Simulation summary

1. BiTe (space group R-3m): GFN1-xTB (tight binding) (remark: doubtful: it relaxed to a cell whose proportions differ from the given one's by over 8%) volume of the unit cell (hexagonal axes) 171.6 Å³, number of atoms in the cell 6, volume per atom 28.60 Å³
2. Sc<sub>4</sub>LiCu<sub>2</sub>Zn (space group R-3m, No. 166): PBEsol unit cell volume (hexagonal axes) 420.5 Å³, number of atoms in the cell 24
3. Li<sub>8</sub>Ge (space group I4/mmm, No. 139): PBEsol unit-cell volume (18 atoms) 313.2 Å³
4. pyrite-type SiP2 (space group Pa-3): PBEsol cell volume V 185.1 Å³, number of atoms in the cell 12, volume per atom 15.43 Å³
5. SbO<sub>2</sub>(OH) (space group Fdd2, No. 43): r2SCAN unit-cell volume (Z = 16) 1121 Å³, volume per atom 14.01 Å³
6. Cu2ZnTiSe4 (space group I-42m): vdW-DF-cx unit cell volume (Z = 2) 358.0 Å³, volume per atom 22.37 Å³
7. CsAg<sub>4</sub>I<sub>5</sub> (space group P2<sub>1</sub>3, No. 198): r2SCAN+rVV10 volume of the unit cell (40 atoms) 1457 Å³
8. ordered Ta<sub>0.25</sub>Nb<sub>0.75</sub>Ni (space group I4mm, No. 107): r2SCAN cell volume V 229.6 Å³, number of atoms in the cell 16, volume per atom 14.35 Å³
9. RuZnGa<sub>2</sub> (space group P4/mmm, No. 123): AM05 cell volume V 55.31 Å³, number of formula units Z 1
10. Ba3SnS5 (space group P4/ncc): r2SCAN+rVV10 unit cell volume 1024 Å³, number of formula units Z 4
11. Hf<sub>6</sub>Ta<sub>2</sub>Si<sub>2</sub>GeC (space group C2, No. 5): r2SCAN unit cell volume 409.2 Å³, number of atoms in the cell 24, volume per atom 17.05 Å³
12. ScHfAl (space group P4/nmm, No. 129): PBEsol cell volume 128.1 Å³, number of formula units Z 2